{"compound": "wurtzite AlN", "space_group": "P6_3mc", "system": "Ta_{Al} defect", "method": "r2SCAN with HSE06 band edges", "emission FWHM at 300 K for hole capture in charge state +1 [eV]": 0.65}
{"compound": "anhydrite (CaSO4)", "system": "Li_{Ca} defect", "method": "r2SCAN with HSE06 band edges", "remark": "further charges may be stable", "emission FWHM at 300 K for electron capture in charge state 0 [eV]": 0.83}
{"compound": "orthorhombic perovskite YGaO3", "system": "V_{O} defect, crystallographic site 8d, x/a = 0.2, y/b = 0.55, z/c = 0.7", "method": "r2SCAN with HSE06 band edges", "remark": "further charges may be stable", "emission FWHM at 300 K for hole capture in charge state +1 [eV]": 0.65}
{"compound": "Ba3SrZn2W2O12", "space_group": "R3m", "system": "F on O's site, site 9b at 0.17 0.83 0.58", "method": "r2SCAN with HSE06 band edges", "remark": "further charges may be stable", "emission FWHM at 300 K for hole capture in charge state 0 [eV]": 0.68}
{"compound": "2H-MoS2", "space_group": "P6_3/mmc", "system": "I_{S} defect", "method": "DD-RSH-CAM", "emission FWHM at 300 K for hole capture in charge state 0 [eV]": 0.19}
{"compound": "rhombohedral CaCN2", "space_group": "R-3m", "system": "Cu_{i} defect", "method": "r2SCAN with HSE06 band edges", "remark": "further charges may be stable", "emission FWHM at 300 K for hole capture in charge state -1 [eV]": 0.73}
{"compound": "γ-MnP4", "system": "C_{P} defect, Wyckoff site 4a, x = 0.29, y = 0.06, z = 0.52", "method": "r2SCAN with HSE06 band edges", "emission FWHM at 300 K for hole capture in charge state -1 [eV]": 0.23}
{"compound": "tetragonal rutile SnO2", "system": "N_{O} defect", "method": "r2SCAN with HSE06 band edges", "remark": "further charges may be stable", "emission FWHM at 300 K for hole capture in charge state -1 [eV]": 0.59}
{"compound": "Ag2BeSnSe4", "space_group": "I-4", "system": "Sb on Sn's site", "method": "r2SCAN+rVV10 with HSE06 band edges", "emission FWHM at 300 K for hole capture in charge state 0 [eV]": 0.26}
{"compound": "tetragonal HfSiO4", "space_group": "I4_1/amd", "system": "N_{O} defect", "method": "r2SCAN with HSE06 band edges", "emission FWHM at 300 K for electron capture in charge state 0 [eV]": 0.71}
{"compound": "orthorhombic CsTaB2O6", "space_group": "Pmn2_1", "system": "Ti_{Ta} defect", "method": "r2SCAN with HSE06 band edges", "remark": "further charges may be stable", "emission FWHM at 300 K for electron capture in charge state 0 [eV]": 0.83}
{"compound": "ScVTe2O8", "space_group": "P21/c", "system": "Te on Sc's site", "method": "r2SCAN+rVV10 with HSE06 band edges", "emission FWHM at 300 K for electron capture in charge state +3 [eV]": 0.67}
{"compound": "orthorhombic MgGeO3", "space_group": "Pbca", "system": "Li_{Mg} defect, Wyckoff site 8c, atomic coordinates 0.16, 0.12, 0.51", "method": "r2SCAN with HSE06 band edges", "remark": "further charges may be stable", "emission FWHM at 300 K for electron capture in charge state 0 [eV]": 0.75}
{"compound": "Sr3In2P4", "space_group": "Pnnm", "system": "V on In's site", "method": "r2SCAN+rVV10 with HSE06 band edges", "emission FWHM at 300 K for electron capture in charge state +1 [eV]": 0.34}
{"compound": "triclinic Sb8Se3S9", "space_group": "P-1", "system": "S_{i} defect", "method": "r2SCAN+rVV10 with HSE06 band edges", "remark": "further charges may be stable", "emission FWHM at 300 K for electron capture in charge state +4 [eV]": 0.31}
{"compound": "monoclinic Mg2Sn2As3P", "space_group": "C2", "system": "Sb_{Sn} defect", "method": "r2SCAN+rVV10 with HSE06 band edges", "emission FWHM at 300 K for hole capture in charge state 0 [eV]": 0.25}
{"compound": "SrSnSi3O9", "space_group": "P-6c2", "system": "Al on Sn's site", "method": "r2SCAN with HSE06 band edges", "remark": "further charges may be stable", "emission FWHM at 300 K for electron capture in charge state 0 [eV]": 0.84}
{"compound": "Mg3ZnTe4", "space_group": "P-43m", "system": "Li on Zn's site", "method": "r2SCAN+rVV10 with HSE06 band edges", "remark": "further charges may be stable", "emission FWHM at 300 K for electron capture in charge state 0 [eV]": 0.41}
{"compound": "monoclinic wolframite ScNbO4", "system": "H_{i} defect", "method": "HSE06", "remark": "further charges may be stable", "emission FWHM at 300 K for hole capture in charge state 0 [eV]": 0.72}
{"compound": "cubic Sc2O3", "space_group": "Ia-3", "system": "Ta_{i} defect", "method": "DD-RSH-CAM", "emission FWHM at 300 K for electron capture in charge state +5 [eV]": 0.73}
{"compound": "macedonite (PbTiO3)", "system": "Cr_{i} defect", "method": "HSE06", "remark": "further charges may be stable", "emission FWHM at 300 K for electron capture in charge state +3 [eV]": 0.61}
{"compound": "tetragonal Ga3AlP4", "space_group": "I-42m", "system": "P_{i} defect", "method": "r2SCAN with HSE06 band edges", "emission FWHM at 300 K for electron capture in charge state +1 [eV]": 0.45}
{"compound": "Ta9VO25", "space_group": "I-4", "system": "O vacancy, site 8g at 0.18 0.78 0.01", "method": "r2SCAN with HSE06 band edges", "remark": "further charges may be stable", "emission FWHM at 300 K for hole capture in charge state +1 [eV]": 0.75}
{"compound": "beta-Ca3Al2N4", "system": "Al_{Ca} defect, Wyckoff 4e, x = 0, y = 0.1, z = 0.25", "method": "r2SCAN with HSE06 band edges", "emission FWHM at 300 K for hole capture in charge state 0 [eV]": 0.62}